DFT results

Task: estimate the PET-MAD-S 1.6 (machine-learned potential) result for orthorhombic ordered In₀.₅Al₀.₅BP₂ (Pmm2, No. 25).
Answer: unit-cell volume (8 atoms) 134.1 Å³

Q: What does DFT (PBEsol) give for rhombohedral Cs₅AgAs₂ (R3̄m, No. 166)?
A: The unit cell volume (hexagonal axes, 24 atoms) is 930.8 Å³.

Q: What does DFT (r2SCAN) give for monoclinic Na₂TeO₃ (Cc, No. 9)?
A: The volume of the unit cell (24 atoms) is 353.3 Å³.

Q: What does DFT (r2SCAN) give for tetragonal ScSb₂ (P4/nmm, No. 129)?
A: The unit cell volume (Z = 2) is 149.4 Å³.

Task: estimate the DFT-LDA result for Sn2SiGe3 (P3m1).
Answer: cell volume (6 atoms) 152.3 Å³

Q: What does r2SCAN+rVV10 give for NaLiEu2F6 (R-3)?
A: The conventional cell volume (hexagonal axes) is 378.6 Å³, the number of formula units Z is 3 and the volume per atom is 12.62 Å³.

Task: estimate the r2SCAN+rVV10 result for orthorhombic BAs (Fmm2, No. 42).
Answer: volume of the unit cell 151.9 Å³ and number of formula units Z 4

Task: estimate the SCAN+rVV10 result for cubic NaCaCdSb (F4̄3m, No. 216).
Answer: cell volume (16 atoms) 424.4 Å³ and volume per atom 26.53 Å³

Task: estimate the DFT (PBE) result for Ga4Sb2AsP (P-42m).
Answer: volume of the unit cell 207.8 Å³, number of formula units Z 1 and volume per atom 25.98 Å³

Q: What does non-SCC DFTB (tight binding) give for alpha-quartz SiO₂ (P3₂21, No. 154)?
A: The conventional cell volume (9 atoms) is 110.6 Å³.

Task: estimate the HSE06+D3 result for monoclinic Bi₄Se₇S (Cm, No. 8).
Answer: unit cell volume 659.7 Å³ and number of formula units Z 2

Q: What does SevenNet-l3i5+D3(BJ) (machine-learned potential) give for triclinic Ag₈SiGe₃S₁₂ (P1, No. 1)?
A: The conventional cell volume is 505.4 Å³ and the number of formula units Z is 1.